Computed values

tetragonal gallium orthovanadate [I-4] by r²SCAN -> m_h* (ab plane) 8.3 m0, hole effective mass along c 12 m0
tetragonal Pu₂InGe [P4/mmm] by LDA (remark: not the ground state) -> D(E) averaged from about 0.4 eV below to about 0.4 eV above E_F 2.334 states/eV per atom, highest phonon frequency at q = 0 for the cell used in the calculation 163.7 cm-1, largest single-site spin moment (m_max) 5.036 μ_B
orthorhombic Ge₃S₅ [Pcca] by r²SCAN+rVV10 -> net magnetization 0.00 μB per atom
SrPdSn2Ge [I4mm] by r²SCAN -> Ge quadrupolar coupling magnitude 36.8 MHz, highest nuclear quadrupole resonance frequency of germanium 6.13 MHz
thortveitite-type chromium(II) pyrophosphate by PBEsol -> largest single-site spin moment (m_max) 3.632 μ_B
tetragonal La₂Pd₃CuGa₄ [P-4m2] by r²SCAN -> principal EFG component V_zz at the La site 4.45 ×10²¹ V/m², EFG asymmetry parameter η at the La site 0.42, La quadrupolar coupling magnitude 22.2 MHz, highest nuclear quadrupole resonance frequency of lanthanum 4.67 MHz, principal EFG component V_zz at the Cu site 1.42 ×10²¹ V/m², EFG asymmetry parameter η at the Cu site 0.00
amorphous Te-Sb-Se (36 at.% Sb and 26 at.% Se, balance Te) by r²SCAN+rVV10 (remark: a learned potential made the glass) -> material density 5.64 g cm⁻³
orthorhombic BaMg₂Au₃ [Cmcm] by r²SCAN -> R(450 nm) 57 %, R(550 nm) 61 %, R(633 nm) 65 %, R(650 nm) 65 %
tetragonal V₂Co₂Au [P4/mbm] by r²SCAN -> interband contribution to ε_2 at 0.5 eV 70, interband contribution to ε_2 at 0.75 eV 49, interband contribution to ε_2 at 1 eV 39, interband contribution to ε_2 at 1.25 eV 37, interband contribution to ε_2 at 1.5 eV 34, interband contribution to ε_2 at 2 eV 32
amorphous Si₄N₂O₅, point defect Ir_Si, mean over sites by HSE06 (remark: this method missed its lab check in oxides; a learned potential made the glass; HSE06 spreads holes too much in silica; often inside a band) -> vertical defect level above E_v, charge state 0 to +1 -0.12 eV, vertical CTL (0 → +1) depth from the CBM 5.57 eV, vertical defect level above E_v, charge state -1 to -2 5.85 eV, vertical CTL (-1 → -2) depth from the CBM -0.40 eV
rhombohedral Li₄RaSb₂ [R-3m] by SCAN+rVV10 -> volume 25.4 Å³ per atom
tetragonal LaAu₂Si₂ [I4/mmm] by r²SCAN -> energy below which phonons contribute half of the electrical resistivity at 77 K 7.8 meV